Computed values

At the r2SCAN-L level, tetragonal Zn$_2$IrAl (I-4m2) shows a unit cell volume (8 atoms) of 111.5 Å³.
According to DFT-PBEsol, orthorhombic ordered GaSb$_{0.5}$P$_{0.5}$ (Pmc2$_1$) has a unit cell volume of 191.8 Å³, a number of atoms in the cell of 8 and a volume per atom of 23.97 Å³.
According to DFT (r2SCAN), tetragonal Au$_2$Ba$_2$Ge$_{15}$ (I-4) has a unit cell volume of 1933 Å³ and a number of atoms in the cell of 76.
According to r2SCAN+U+rVV10, monoclinic Fe$_{12}$CsSi$_{16}$O$_{48}$ (C2) has a unit cell volume of 1979 Å³, a number of formula units Z of 2 and a volume per atom of 12.85 Å³.
At the MACE-MPA-0 (machine-learned potential) level, tetragonal Ni$_{12}$W$_2$Re (I4/m) shows a unit cell volume of 352.5 Å³ and a number of atoms in the cell of 30.
At the hybrid DFT (HSE06) level, monoclinic InTlCs$_2$S$_4$ (C2) shows a unit cell volume (16 atoms) of 598.6 Å³.
At the r2SCAN+D3(BJ) level, trigonal HfNbS$_4$ (P-3m1) shows a unit cell volume (6 atoms) of 124.3 Å³.
At the DFT (r2SCAN) level, BaAg2SiO3Se (Cmm2) shows a unit cell volume (32 atoms) of 572.8 Å³.
At the GAM level, orthorhombic Pd$_2$Nb (Immm) shows a unit cell volume (6 atoms) of 97.20 Å³ and a volume per atom of 16.20 Å³.
At the r2SCAN+rVV10 level, tetragonal ordered Hg$_{0.8}$Cd$_{0.2}$Se (I-4m2) shows a unit cell volume of 577.6 Å³, a number of atoms in the cell of 20 and a volume per atom of 28.88 Å³.
According to DFT-PBE, tetragonal Ru$_3$Pt$_2$ (I4/mmm) has a unit cell volume of 145.0 Å³, a number of atoms in the cell of 10 and a volume per atom of 14.50 Å³.
According to r2SCAN+rVV10, monoclinic ZnCdGe$_2$As$_2$P$_2$ (C2) has a unit cell volume of 355.5 Å³ and a number of formula units Z of 2.
At the r2SCAN+rVV10 level, monoclinic NbCl$_4$ (C2/m) shows a unit cell volume (20 atoms) of 486.0 Å³.
At the DFT (r2SCAN) level, ZnCo3S4 (Pmn21) shows a unit cell volume (16 atoms) of 295.8 Å³.
According to MACE-MPA-0 (machine-learned potential), tetragonal TiCaO$_3$ (I4/mcm) has a unit cell volume of 230.4 Å³, a number of formula units Z of 4 and a volume per atom of 11.52 Å³.
According to HISS, monoclinic Mn$_6$Mo$_2$CrSi$_3$ (C2/m) has a unit cell volume of 269.8 Å³, a number of atoms in the cell of 24 and a volume per atom of 11.24 Å³.